Computed values

DFT (PBEsol) gives ZnFe2Ti (space group No. 123) (cell parameters taken from TiFe2Cd) (remark: doubtful) an elastic constant C12 of 63.92 GPa, an elastic constant C13 of 52.97 GPa, an elastic constant C33 of 48.80 GPa, an elastic constant C44 of 58.75 GPa, a largest spin moment on one atom of 1.810 μB and a Poisson's ratio (Hill average) of 0.267.